Simulation summary

HfTi2VO8 (No. 21) / DFT-PBEsol / unit cell volume: 282.7 Å³ / number of atoms in the cell: 24
Ir2PtNiAl2 (No. 99) / hybrid DFT (HSE06) / volume of the unit cell: 79.11 Å³ / number of atoms in the cell: 6 / volume per atom: 13.19 Å³
wurtzite HgS / vdW-DF3-opt1 / cell volume (4 atoms): 103.6 Å³
ordered Hf0.75Zr0.25S2 (No. 166) / PET-OMat-S+D3(BJ) (machine-learned potential) / unit-cell volume (hexagonal axes, 36 atoms): 795.8 Å³ / volume per atom: 22.10 Å³
Pd2AuIn (No. 139) / DFT (r2SCAN) / unit cell volume (Z = 2): 133.3 Å³
Ta4Mo2C3 (No. 156) / DFT-PBEsol / unit cell volume (Z = 1): 118.3 Å³
CoAs2 (No. 225) / DFT (r2SCAN) / volume of the conventional unit cell: 188.2 Å³ / number of atoms in the cell: 12
Ca4PNBr2 (P2/m) / mBEEF / unit-cell volume (Z = 1): 196.8 Å³
Li2In3Ge3 (No. 185) / DFT-PBEsol / volume of the unit cell: 357.9 Å³ / number of formula units Z: 2
TlCl (Cmcm) / PET-MAD-S 1.6 (machine-learned potential) / unit cell volume: 246.3 Å³ / number of atoms in the cell: 8
ZrZnAl2 (P42/mmc) / DFT (r2SCAN) / cell volume (Z = 2): 133.6 Å³
GdNiIr4 (No. 47) / DFT (r2SCAN) / unit-cell volume: 198.8 Å³ / number of formula units Z: 2
Co2Al3 (No. 139) / PET-OMat-S (machine-learned potential) / unit cell volume: 124.3 Å³ / number of atoms in the cell: 10
Cd2ZnTe3 (P3m1) / DFT-PBE / volume of the unit cell: 203.8 Å³ / number of atoms in the cell: 6
VB (I41/amd) / DFT (r2SCAN) / unit cell volume (16 atoms): 143.4 Å³
Sc2InGaO6 (No. 164) / DFT (r2SCAN) / volume of the unit cell: 122.8 Å³ / number of formula units Z: 1
Ca3AsIBr2 (No. 123) / SevenNet-0 (machine-learned potential) / conventional cell volume (7 atoms): 223.4 Å³
MgBi2O5 (Cmcm) / MACE-MPA-0 (machine-learned potential) / volume of the unit cell (32 atoms): 518.3 Å³
BaCu2Se2 (No. 164) / DFT (r2SCAN) / volume of the conventional unit cell: 113.6 Å³ / number of atoms in the cell: 5 / volume per atom: 22.71 Å³
CsZnSnCl5 (No. 15) / r2SCAN+rVV10 / unit cell volume: 1022 Å³ / number of formula units Z: 4 / volume per atom: 31.94 Å³
TaCrN2 (No. 164) / DFT (r2SCAN) (remark: doubtful) / cell volume V (4 atoms): 40.31 Å³ / volume per atom: 10.08 Å³
Nb3CN2 (Immm) / PET-OMat-S (machine-learned potential) / unit-cell volume: 135.2 Å³ / number of atoms in the cell: 12 / volume per atom: 11.27 Å³
LaBi3 (Pm-3m) / DFT-PBE / volume of the conventional unit cell: 126.6 Å³ / number of atoms in the cell: 4 / volume per atom: 31.66 Å³
KCuTiN2 (No. 115) / DFT (LDA) / volume of the conventional unit cell (5 atoms): 74.59 Å³ / volume per atom: 14.92 Å³
Au2GeBi2 (P-1) / DFT-PBEsol / unit-cell volume: 229.4 Å³ / number of atoms in the cell: 10 / volume per atom: 22.94 Å³
Cd2In2O5 (No. 160) / DFT (r2SCAN) / conventional cell volume (hexagonal axes): 396.4 Å³ / number of atoms in the cell: 27
Tb2Co3Si5 (No. 15) / DFT (r2SCAN) / unit cell volume: 586.8 Å³ / number of atoms in the cell: 40 / volume per atom: 14.67 Å³
LiAgBiNbO6 (No. 146) / DFT-PBE / cell volume (hexagonal axes, 30 atoms): 386.8 Å³ / volume per atom: 12.89 Å³
TiAu4 (No. 87) / DFT-PBEsol / cell volume (10 atoms): 165.2 Å³ / volume per atom: 16.52 Å³
Nb2MoCo (No. 123) / DFT-PBEsol / cell volume V: 60.28 Å³ / number of formula units Z: 1 / volume per atom: 15.07 Å³
Cu4ZnAl (No. 12) / BEEF-vdW / volume of the conventional unit cell: 156.0 Å³ / number of atoms in the cell: 12
Al3PSb2 (No. 44) / PBEsol+D3 / cell volume: 310.9 Å³ / number of atoms in the cell: 12